First-principles data

compound  symmetry  theory  volume of the unit cell [Å³]  number of atoms in the cell  volume per atom [Å³]
silver perrhenate  I4₁/a, tetragonal  SevenNet-l3i5 (machine-learned potential)  363.6  24  15.15